When Zr₂MnFeIr₂Al₂ (space group P4̄m2) is calculated with r2SCAN+rVV10 (remark: doubtful), the V/N is 16 Å3/atom.
We ran r2SCAN meta-GGA on Sr₃Sn₂N₂ (strontium tin nitride) (space group I4/mmm) and found that its V/N is 24 Å3/atom.
When YAl₂CmO₆ (space group Imm2) is calculated with r2SCAN meta-GGA, the V/N is 10 Å3/atom.
When CdZrBr6 (space group P-31c) is calculated with r2SCAN+rVV10, the V/N is 31 Å3/atom.
We ran DFT (PBEsol) on YCu3P2 (space group P-3m1) and found that its V/N is 14 Å3/atom.
When the Ni-Pt-Al compound Ni₂PtAl₃ (space group P3m1) ((101̄0) plane strained biaxially by +1%) is calculated with HSE06 hybrid DFT, the V/N is 14 Å3/atom.
When Rb₃ThPu₂Se₆ (rubidium thorium plutonium selenide) (space group C2/m) is calculated with r2SCAN+rVV10, the V/N is 32 Å3/atom.
When YRh₄Ge₆ (yttrium rhodium germanide) (space group I4̄2m) is calculated with r2SCAN meta-GGA, the V/N is 17 Å3/atom.
When the Rb-Mg-Tl-Sn compound Rb₆MgTl₆Sn₆ (space group R3̄) is calculated with r2SCAN meta-GGA, the V/N is 38 Å3/atom.
When CsSrHF₂ (space group P4/mmm) is calculated with r2SCAN meta-GGA, the V/N is 22 Å3/atom.
We ran SevenNet-0+D3(BJ) (machine-learned potential) on Cs₂LaReN₄ (cesium lanthanum rhenium nitride) (space group I4̄) and found that its V/N is 22 Å3/atom.
We ran r2SCAN meta-GGA on the Fe-Co compound Fe₂Co₅ (space group C2/m) and found that its V/N is 11 Å3/atom.
When InGa₃P₃As (space group Amm2) (+0.5% strain applied along the [001] axis) is calculated with MS-B86bl (remark: doubtful: the cell may not be fully relaxed), the V/N is 23 Å3/atom.
We ran r2SCAN meta-GGA on the Os-Pd-Au-Sn compound OsPd₈Au₃Sn₁₂ (space group P2/m) and found that its V/N is 21 Å3/atom.
We ran r2SCAN+rVV10 on CsK₂LiBr₄ (cesium potassium lithium bromide) (space group Cmcm) and found that its V/N is 35 Å3/atom.
We ran r2SCAN meta-GGA on Ba₂GaSnP (barium gallium tin phosphide) (space group P2₁/m) and found that its V/N is 35 Å3/atom.